At the r2SCAN with HSE06 band edges level, a N_Ga center in AlGa3N4 (space group #6) (site 1b at 0.0 0.5 0.5) (remark: further charges may be stable) shows a transition level ε(1+/2+) measured from the VBM of 0.81 eV, a transition level ε(1+/2+) measured down from the CBM of 2.91 eV, a transition level ε(0/1+) measured from the VBM of 2.01 eV, a transition level ε(0/1+) measured down from the CBM of 1.71 eV, a transition level ε(1-/0) measured from the VBM of 2.46 eV and a transition level ε(1-/0) measured down from the CBM of 1.25 eV.
At the DD-RSH-CAM level, Sn on In's site in ScInO3 (space group R-3) shows a transition level ε(1-/1+) measured from the VBM of 5.23 eV and a transition level ε(1-/1+) measured down from the CBM of 0.70 eV.
At the PBE0 level, Mg on Sc's site next to N on O's site in cubic Sc2O3 (space group Ia-3) shows a transition level ε(2+/3+) measured from the VBM of 1.61 eV, a transition level ε(1+/2+) measured from the VBM of 2.55 eV, a transition level ε(0/1+) measured from the VBM of 2.59 eV, a transition level ε(1-/0) measured from the VBM of 2.65 eV and a transition level ε(2-/1-) measured from the VBM of 3.23 eV.
At the HSE06 level, a F_Se center in Li8N2Se (space group #109) shows a transition level ε(0/1+) measured from the VBM of 1.75 eV, a transition level ε(0/1+) measured down from the CBM of 1.25 eV, a transition level ε(1-/0) measured from the VBM of 2.52 eV and a transition level ε(1-/0) measured down from the CBM of 0.48 eV.
According to HSE06, a Ba_Al center in a-Al40O60 (mean over sites) (remark: this method failed its lab check; a learned potential made the glass; the carrier often lies away from the defect) has a transition level ε(1-/0) measured from the VBM of 1.23 eV and a transition level ε(1-/0) measured down from the CBM of 4.24 eV.
According to HSE06, a Se_i center in Zn3Se2S (space group #9) has a transition level ε(1+/2+) measured from the VBM of 0.44 eV and a transition level ε(1+/2+) measured down from the CBM of 2.23 eV.
According to r2SCAN+rVV10 with HSE06 band edges, a S_W center in MoWS4 (space group #35) has a transition level ε(1-/0) measured from the VBM of 0.75 eV, a transition level ε(1-/0) measured down from the CBM of 0.78 eV, a transition level ε(2-/1-) measured from the VBM of 1.33 eV and a transition level ε(2-/1-) measured down from the CBM of 0.21 eV.
At the r2SCAN with HSE06 band edges level, S vacancy in Er2HfS5 (space group Pnma) (site 8d at 0.1 0.04 0.66) (remark: further charges may be stable; 4f levels left out) shows a transition level ε(1+/2+) measured from the VBM of 1.70 eV and a transition level ε(1+/2+) measured down from the CBM of 0.38 eV.
At the r²SCAN level, a Vac_O center in a-Zr33.33O66.67 (mean over sites) (remark: the same calculation in HSE06 failed its lab check; a learned potential made the glass) shows a transition level ε(1-/2+) measured from the VBM of 3.57 eV and a transition level ε(2-/1+) measured from the VBM of 3.77 eV.
At the r2SCAN+rVV10 with HSE06 band edges level, F on O's site in C16H14N4O6 (space group P21/c) (site 4e at 0.17 0.14 0.02) shows a transition level ε(1-/1+) measured from the VBM of 1.50 eV and a transition level ε(1-/1+) measured down from the CBM of 1.12 eV.
According to HSE06, an Y_Ba center in W2Ba3O9 (space group #167) has a transition level ε(1-/1+) measured from the VBM of 3.87 eV and a transition level ε(1-/1+) measured down from the CBM of 1.14 eV.
According to r²SCAN, a Gd_Y center in a-Y40O60 (mean over sites) (remark: the same calculation in HSE06 failed its lab check; a learned potential made the glass) has a transition level ε(0/1+) measured from the VBM of -0.03 eV and a transition level ε(1-/0) measured from the VBM of 4.00 eV.
According to r2SCAN with HSE06 band edges, a H_i center in LiZn(CO3)(OH) (space group #31) has a transition level ε(1-/1+) measured from the VBM of 3.71 eV and a transition level ε(1-/1+) measured down from the CBM of 2.22 eV.
At the HSE06 level, Rb vacancy in RbGaCr2O8 (space group C2/m) shows a transition level ε(1+/2+) measured from the VBM of 0.42 eV, a transition level ε(1+/2+) measured down from the CBM of 3.35 eV, a transition level ε(1-/1+) measured from the VBM of 1.17 eV and a transition level ε(1-/1+) measured down from the CBM of 2.60 eV.
According to HSE06, an Al_Zr center in ZrBaO3 (space group #140) has a transition level ε(1+/2+) measured from the VBM of 0.36 eV, a transition level ε(1+/2+) measured down from the CBM of 4.34 eV, a transition level ε(1-/1+) measured from the VBM of 0.96 eV and a transition level ε(1-/1+) measured down from the CBM of 3.74 eV.
According to r2SCAN with HSE06 band edges, an O_i center in Ag2VO6As (space group #2) has a transition level ε(1-/0) measured from the VBM of 1.56 eV, a transition level ε(1-/0) measured down from the CBM of 1.35 eV, a transition level ε(2-/1-) measured from the VBM of 1.82 eV and a transition level ε(2-/1-) measured down from the CBM of 1.08 eV.
According to r2SCAN+rVV10 with HSE06 band edges, a H_i center in MoCdTeO6 (space group #113) has a transition level ε(0/1+) measured from the VBM of 3.06 eV, a transition level ε(0/1+) measured down from the CBM of 1.27 eV, a transition level ε(1-/0) measured from the VBM of 4.32 eV and a transition level ε(1-/0) measured down from the CBM of 0.01 eV.
According to r2SCAN+rVV10 with HSE06 band edges, a Li_Zn center in ZnBr2 (space group #142) (remark: further charges may be stable) has a transition level ε(1-/0) measured from the VBM of 0.82 eV and a transition level ε(1-/0) measured down from the CBM of 3.69 eV.
At the DD-RSH-CAM level, an Au-on-Sm antisite defect in Bi4Au3Sm3 (space group #220) (remark: further charges may be stable; 4f levels left out) shows a transition level ε(1-/0) measured from the VBM of 0.00 eV, a transition level ε(1-/0) measured down from the CBM of 0.60 eV, a transition level ε(2-/1-) measured from the VBM of 0.04 eV and a transition level ε(2-/1-) measured down from the CBM of 0.56 eV.
At the r2SCAN with HSE06 band edges level, a Br_S center in AlAgP2S6 (space group #43) (site 16b at 0.02 0.24 0.5) (remark: further charges may be stable) shows a transition level ε(1-/1+) measured from the VBM of 1.73 eV and a transition level ε(1-/1+) measured down from the CBM of 1.44 eV.
According to r2SCAN+rVV10 with HSE06 band edges, a Vac_Ba center in AgLaBaSe2S (space group #63) has a transition level ε(2-/1-) measured from the VBM of 0.55 eV and a transition level ε(2-/1-) measured down from the CBM of 1.76 eV.
At the r2SCAN+rVV10 with HSE06 band edges level, a Mo_Sb center in CsSbH2Cl8 (space group #2) shows a transition level ε(0/1+) measured from the VBM of 1.29 eV, a transition level ε(0/1+) measured down from the CBM of 2.11 eV, a transition level ε(1-/0) measured from the VBM of 2.91 eV and a transition level ε(1-/0) measured down from the CBM of 0.49 eV.
According to HSE06, the B_Al–Li_Al complex in AlN (remark: the host may rearrange around B_Al–Li_Al(+2); the host may rearrange around B_Al–Li_Al(+1)) has a transition level ε(1+/2+) measured from the VBM of 0.35 eV and a transition level ε(1+/2+) measured down from the CBM of 5.25 eV.
According to HSE06, C vacancy in C14H12Ag2N8S2 (space group Aea2) has a transition level ε(0/1+) measured from the VBM of 0.36 eV and a transition level ε(0/1+) measured down from the CBM of 2.19 eV.
According to r2SCAN with HSE06 band edges, Cl on O's site in HfZr3O8 (space group I-42m) (site 8i at 0.25 0.25 0.85) has a transition level ε(1-/1+) measured from the VBM of 4.96 eV and a transition level ε(1-/1+) measured down from the CBM of 0.87 eV.
At the r2SCAN+rVV10 with HSE06 band edges level, Al on C's site in C22H14 (space group P21) (site 2a at 0.45 0.62 0.85) shows a transition level ε(0/1+) measured from the VBM of 0.03 eV, a transition level ε(0/1+) measured down from the CBM of 2.94 eV, a transition level ε(1-/0) measured from the VBM of 1.96 eV and a transition level ε(1-/0) measured down from the CBM of 1.01 eV.
According to DD-RSH-CAM, an O_i center in Ba3Nb2O18P4 (space group #2) has a transition level ε(2-/0) measured from the VBM of 4.78 eV and a transition level ε(2-/0) measured down from the CBM of 2.42 eV.
According to r2SCAN+rVV10 with HSE06 band edges, Er on Ba's site in BaMg2Sb2 (space group P-3m1) (remark: 4f levels left out) has a transition level ε(0/1+) measured from the VBM of 1.34 eV and a transition level ε(0/1+) measured down from the CBM of 0.02 eV.
According to HSE06, a S_O center in Y2OS2 (space group #14) has a transition level ε(0/2+) measured from the VBM of 0.74 eV and a transition level ε(0/2+) measured down from the CBM of 2.84 eV.
According to r2SCAN with HSE06 band edges, a Li_Mg center in clinoenstatite (MgSiO3) (space group #14) (site 4e at 0.24 0.01 0.46) (remark: further charges may be stable) has a transition level ε(1-/0) measured from the VBM of 2.06 eV and a transition level ε(1-/0) measured down from the CBM of 4.66 eV.
At the DD-RSH-CAM level, interstitial H in Ca2SiS4 (space group Pnma) shows a transition level ε(1-/1+) measured from the VBM of 3.07 eV and a transition level ε(1-/1+) measured down from the CBM of 2.22 eV.
According to r2SCAN with HSE06 band edges, interstitial Cu in AgCuS (space group Pnma) has a transition level ε(0/1+) measured from the VBM of 1.13 eV and a transition level ε(0/1+) measured down from the CBM of 0.09 eV.